DFT results

wurtzite MgSe in No. 186 was studied in GW (G₀W₀@PBE), where its calculated energy gap equals 4.08 eV. Experimentally, MgSe (zincblende, F-43m) has a band gap of 4.0 eV.
CdCrSe2 in I212121 was studied in DFT-HSE06, where its calculated energy gap equals 1.12 eV.